Simulation summary

PdP₃O₉ in Cc was studied in DFT-r2SCAN, where its magnetic moment equals 0.08 μB per atom.